Simulation summary

| crystal | space group | system | functional | remark | result |
|---|---|---|---|---|---|
| Ba2CaRuO6 | I4/m | - | DFT (r2SCAN) | not the ground state | electronic DOS in a window of about ±0.2 eV centered on the Fermi energy 0.494 states/eV per atom; spin polarisation in the vicinity of the Fermi level 100 %; largest on-site spin moment 1.399 μB |
| hexagonal ordered TaAs0.4P0.6 | P-6m2, no. 187 | - | DFT-PBEsol | - | electronic DOS in a window of about ±0.2 eV centered on the Fermi energy 0.143 states/eV per atom; modulus of rigidity (Hill average) 127.5 GPa; VRH-averaged elastic modulus E 316.5 GPa; elastic modulus C11 293.0 GPa; elastic modulus C12 116.2 GPa; elastic modulus C13 162.1 GPa |
| monoclinic Y4FeRuCo2 | Pm, no. 6 | +1.5% biaxial strain in the (010) plane | DFT (r2SCAN) | - | electronic DOS in a window of about ±0.2 eV centered on the Fermi energy 0.812 states/eV per atom; spin polarisation in the vicinity of the Fermi level -41.49 %; largest on-site spin moment 2.217 μB |
| W2Co3Ag3 | Amm2 | at 7.5 GPa | MS2 | - | electronic DOS in a window of about ±0.2 eV centered on the Fermi energy 0.962 states/eV per atom |
| tetragonal Ta2B (ditantalum boride) | I4/mcm, no. 140 | - | DFT (r2SCAN) | - | electronic DOS in a window of about ±0.2 eV centered on the Fermi energy 0.422 states/eV per atom |
| orthorhombic Nb5Cu | Cmmm, no. 65 | - | hybrid DFT (HSE06) | - | electronic DOS in a window of about ±0.2 eV centered on the Fermi energy 0.840 states/eV per atom |
| orthorhombic Ni3AuCu2Bi2 | Amm2, no. 38 | - | DFT (r2SCAN) | - | electronic DOS in a window of about ±0.2 eV centered on the Fermi energy 0.602 states/eV per atom |
| YZnGa | P63mc | at 4 GPa | DFT (r2SCAN) | - | electronic DOS in a window of about ±0.2 eV centered on the Fermi energy 0.132 states/eV per atom |